DFT results

rev-vdW-DF2 predicts that Mo2STe3 in P-6m2 (P3m1 order with 12% unlike pairs) (remark: doubtful: a label or description may not fit the structure that was computed) has an E_rel (reference: P3m1 ordering, 22% unlike pairs) of 10.48 meV/atom.